First-principles data

Formula  Symmetry  Method  Unit-cell volume (12 atoms) [Å³]
Hf2Sn2S5Se2Te  P1  PBE  316.4